Calculated properties

ordered ZnSiAs₀.₅P₁.₅ (C2); G0W0@r²SCAN (with r²SCAN's spin-orbit coupling added); theoretical least direct gap by G0W0 with spin-orbit coupling: 2.01 eV; theoretical excess of the least direct gap over the band gap by G0W0 with spin-orbit coupling: 0.00 eV
KYSiS4 (P21); G0W0@r²SCAN (with r²SCAN's spin-orbit coupling added); theoretical least direct gap by G0W0 with spin-orbit coupling: 4.76 eV; theoretical excess of the least direct gap over the band gap by G0W0 with spin-orbit coupling: 0.04 eV